Simulation summary

Boltzmann equation in the hybrid HSE06 gives NiY2BaO5 (Immm, #71) (remark: without scattering by spins) a κL,max/κL,min (HSE06, 300 K) of 1.53, a smallest principal value of the lattice thermal conductivity tensor at 300 K (HSE06) of 2.33 W/(m K) and an average lattice thermal conductivity at 300 K from the Boltzmann transport equation (HSE06) of 2.91 W/(m K).